Calculated properties

Q: What does DFT-r2SCAN give for a P–H defect pair (P<sub>Si</sub>–H<sub>i</sub>) in zinc-blende silicon carbide?
A: The binding energy (positive if they attract) (P_Si(+1) + H_i(+1) → P_Si–H_i(+2)) is -0.36 eV and the binding energy (positive if they attract) (P_Si(+1) + H_i(-1) → P_Si–H_i(0)) is 0.40 eV.

Q: What does PBE0 give for a C–C defect pair (C<sub>O</sub>–C<sub>O</sub>) in alpha-alumina (remark: a level of C_O–C_O may be missing)?
A: The binding energy (positive if they attract) (C_O(0) + C_O(+2) → C_O–C_O(+2)) is 5.72 eV, the binding energy (positive if they attract) (C_O(0) + C_O(+1) → C_O–C_O(+1)) is 4.99 eV, the binding energy (positive if they attract) (C_O(0) + C_O(0) → C_O–C_O(0)) is 3.69 eV, the binding energy (positive if they attract) (C_O(-1) + C_O(0) → C_O–C_O(-1)) is 2.65 eV and the binding energy (positive if they attract) (C_O(-1) + C_O(-1) → C_O–C_O(-2)) is 1.10 eV.

Q: What does DFT-HSE06 give for a S–O defect pair (S<sub>O</sub>–O<sub>i</sub>) in monoclinic hafnium oxide (P2<sub>1</sub>/c)?
A: The binding energy (positive if they attract) (Fermi level at the conduction band's bottom) is 0.46 eV.

Task: estimate the DFT-HSE06 result for a F–N defect pair (F<sub>O</sub>–N<sub>O</sub>) in β-gallium oxide.
Answer: binding energy (positive if they attract) (Fermi level at mid-gap) 0.34 eV, binding energy (positive if they attract) (Fermi level at the conduction band's bottom) 0.73 eV and binding energy (positive if they attract) (between neutral defects) 2.44 eV